According to r2SCAN meta-GGA, NiRu₂PtAl₄ in R3̄m has a magnitude of C_Q(Ru) of 1.28 MHz and a Ru NQR frequency ν_NQR (highest line) of 0.385 MHz.
At the r2SCAN meta-GGA level, the (100) face of PbUO₄ (lead uranate) in Pbcm shows a surface ionization energy of 5.3 eV.